r2SCAN run on Y6As2SbBi3 (C2/m, no. 12) finished: smallest first-neighbour distance of arsenic = 2.939 Å, longest As bond length in the first coordination shell = 2.985 Å